Formula	Symmetry	Functional	Remark	Result
Sn$_2$GeSi$_9$	No. 156	PET-MAD-S 1.6 (machine-learned potential)	-	volume of the conventional unit cell (Z = 1) 270.9 Å³
HoTeH	No. 187	PBEsol	not the ground state	volume of the conventional unit cell (3 atoms) 55.56 Å³
Ge2Te5	C2/m	r²SCAN	-	volume of the conventional unit cell 467.4 Å³; number of formula units Z 2
Ce$_4$PdPtN$_4$	No. 65	PBEsol	-	volume of the conventional unit cell (20 atoms) 313.0 Å³; volume per atom 15.65 Å³
GeSb$_4$Se$_7$	No. 164	rVV10	-	volume of the conventional unit cell 328.8 Å³; number of formula units Z 1
Zr$_2$TiN$_4$	No. 166	r²SCAN	-	volume of the conventional unit cell (hexagonal axes, Z = 3) 244.2 Å³
Co$_2$GaGe$_2$	No. 164	BLYP	-	volume of the conventional unit cell (5 atoms) 75.03 Å³; volume per atom 15.01 Å³
YAlN$_2$	No. 166	PBEsol	-	volume of the conventional unit cell (hexagonal axes, Z = 6) 271.1 Å³
Al$_2$Ru	No. 123	PBEsol	-	volume of the conventional unit cell (Z = 1) 49.68 Å³
alpha-Sn	Fd-3m	GFN1-xTB (tight binding)	-	volume of the conventional unit cell 275.5 Å³; number of atoms in the cell 8; volume per atom 34.43 Å³
ordered In$_{0.75}$Al$_{0.25}$P$_{0.75}$Sb$_{0.25}$	No. 8	PBEsol	-	volume of the conventional unit cell (16 atoms) 416.2 Å³; volume per atom 26.01 Å³
ZrVF$_6$	No. 225	r²SCAN	-	volume of the conventional unit cell 539.2 Å³; number of formula units Z 4
Ba$_2$Ag$_3$In$_6$	No. 189	PBEsol	-	volume of the conventional unit cell 295.5 Å³; number of atoms in the cell 11; volume per atom 26.86 Å³
α-As	-	r2SCAN+rVV10	-	volume of the conventional unit cell (hexagonal axes) 131.1 Å³; number of atoms in the cell 6; volume per atom 21.85 Å³
KScCl$_3$	No. 194	r2SCAN+rVV10	-	volume of the conventional unit cell (10 atoms) 254.6 Å³; volume per atom 25.46 Å³
InAl$_3$AsSb$_3$	No. 6	PBEsol	-	volume of the conventional unit cell 230.2 Å³; number of formula units Z 1